DFT results

[r²SCAN+rVV10] Cs2WO(O2)F4 [Cc]: volume of the conventional unit cell (Z = 4) = 701.6 Å³
[MACE-MPA-0 (machine-learned potential)] Sc2NiIn [P4/mmm]: volume of the conventional unit cell (Z = 1) = 76.81 Å³
[PBEsol] Hf3NbN4 [P-6m2]: volume of the conventional unit cell (8 atoms) = 89.25 Å³
[SevenNet-l3i5 (machine-learned potential)] Y5N [R-3m]: volume of the conventional unit cell (hexagonal axes, 18 atoms) = 492.4 Å³, volume per atom = 27.36 Å³
[r²SCAN] silicane (SiH) [P-3m1]: volume of the conventional unit cell = 69.60 Å³, number of atoms in the cell = 4, volume per atom = 17.40 Å³
[HSE06] Li2SrCaF6 [R32]: volume of the conventional unit cell (hexagonal axes) = 339.3 Å³, number of formula units Z = 3
[PBE] Mo2Al3Si [C2]: volume of the conventional unit cell = 178.9 Å³, number of atoms in the cell = 12
[MACE-MPA-0 (machine-learned potential)] MnFe3Co3Pt [Pmm2]: volume of the conventional unit cell = 98.36 Å³, number of formula units Z = 1, volume per atom = 12.29 Å³
[r²SCAN] NaBaCdSb [P4/nmm]: volume of the conventional unit cell = 266.6 Å³, number of atoms in the cell = 8
[r²SCAN] Fe2GeO4 [Fd-3m]: volume of the conventional unit cell = 589.1 Å³, number of formula units Z = 8
[r²SCAN] Sc5MgCo4 [P4/mmm]: volume of the conventional unit cell (Z = 1) = 172.0 Å³
[PET-OMAD-S (machine-learned potential)] Al3AsSb2 [P3m1]: volume of the conventional unit cell = 323.6 Å³, number of atoms in the cell = 12
[LDA] K2HfTaO6 [P4/mmm]: volume of the conventional unit cell (Z = 1) = 130.5 Å³, volume per atom = 13.05 Å³
[mBEEF] Sr2Au2ZnSi5 [Amm2]: volume of the conventional unit cell (Z = 2) = 390.4 Å³
[r²SCAN] L12 AuPd3 [Pm-3m]: volume of the conventional unit cell (4 atoms) = 62.15 Å³
[r²SCAN] Ba2YTaO6 [Fm-3m]: volume of the conventional unit cell (Z = 4) = 605.2 Å³
[HSE06] TiTaV2Ge2 [P4mm]: volume of the conventional unit cell (Z = 1) = 89.53 Å³
[HSE06] Mg3CrS4 [I4/mcm]: volume of the conventional unit cell = 557.4 Å³, number of atoms in the cell = 32
[PET-OMat-S (machine-learned potential)] α-Sn: volume of the conventional unit cell = 294.6 Å³, number of atoms in the cell = 8
[r²SCAN] SrB2C6 [Fmm2]: volume of the conventional unit cell = 447.5 Å³, number of formula units Z = 4
[PET-OMat-S (machine-learned potential)] BeCd3Te4 [Amm2]: volume of the conventional unit cell (16 atoms) = 521.2 Å³
[PET-OMat-S (machine-learned potential)] NiCu2Sn [Amm2]: volume of the conventional unit cell = 221.5 Å³, number of formula units Z = 4
[TM] CsKLaBiSe4 [P2/m]: volume of the conventional unit cell (Z = 1) = 265.1 Å³, volume per atom = 33.13 Å³
[r²SCAN+rVV10] VTe4 [P4/mcc]: volume of the conventional unit cell (10 atoms) = 295.0 Å³
[r²SCAN] YGaO2Te [P4mm]: volume of the conventional unit cell = 90.67 Å³, number of atoms in the cell = 5
[PET-OMat-S (machine-learned potential)] TlCoF3 [P4/mmm]: volume of the conventional unit cell = 73.84 Å³, number of formula units Z = 1
[MS2] BiSb [P6_3/mmc]: volume of the conventional unit cell = 125.4 Å³, number of atoms in the cell = 4
[PET-OMat-S (machine-learned potential)] wurtzite AlN [P63mc]: volume of the conventional unit cell = 42.53 Å³, number of atoms in the cell = 4
[r²SCAN] Be4Al [I4/m]: volume of the conventional unit cell = 98.80 Å³, number of atoms in the cell = 10
[SevenNet-l3i5 (machine-learned potential)] Ru2PtAl3 [P4/mmm]: volume of the conventional unit cell (6 atoms) = 82.85 Å³
[PBE+D3(BJ)] GaB3N3As [Pmm2]: volume of the conventional unit cell = 110.2 Å³, number of atoms in the cell = 8
[r²SCAN] BaZnIn2Sn [Imm2]: volume of the conventional unit cell (Z = 2) = 277.6 Å³